Simulation summary

With our DFT code (r²SCAN), we obtain for a 4H-SiC sample with 10^20.68 aluminum impurity atoms per cubic centimeter, grown at an anion share of 1 and a temperature of 1475 °C a log₁₀ of the valence-band hole concentration in cm⁻³ of 20.68, a log10 of the compensating charge concentration in cm⁻³ of 17.45, a log10 of the solubility limit in cm⁻³ of 19.89 and a chemical-potential supersaturation of 0.617 eV.
Calculations on 400 °C-annealed GaAs with an AlAs content of 35% and zinc doping of 10^16.4 cm⁻³ (growth conditions: 675 °C, anion share 0.6, 10^−1 bar hydrogen) with our DFT code (r²SCAN) yield a log₁₀ of the valence-band hole concentration in cm⁻³ of 16.39, an acceptor depth of 0.0438 eV and a chemical-potential supersaturation of -1.25 eV.
Calculations on a solid solution of 10 mol% MoSe2 in WSe2, Ta-doped at a level of 10^20.6 cm⁻³, after growth at 1100 °C with anion share 0.6 with VASP (PBEsol with hybrid band edges) yield a log₁₀ of the valence-band hole concentration in cm⁻³ of 20.60, a log10 of the solubility limit in cm⁻³ of 20.83 and a chemical-potential supersaturation of -0.152 eV.
Calculations on phosphorus-doped ZnTe with a dopant concentration of 10^17 cm⁻³, grown at 700 °C and anion share 0.1 with VASP (PBEsol) yield a log₁₀ of the valence-band hole concentration in cm⁻³ of 17.38, an acceptor depth of 0.0447 eV, a log10 of the compensating charge concentration in cm⁻³ of 12.12 and a chemical-potential supersaturation of -1.06 eV.